Calculated properties

According to r2SCAN+rVV10, CuCl3 in R-3 has a volume of the conventional unit cell (hexagonal axes, 24 atoms) of 517.4 Å³.

According to DFT-r2SCAN, tetragonal NdCoRuSi2 in #119 has a unit cell volume of 163.1 Å³ and a number of formula units Z of 2.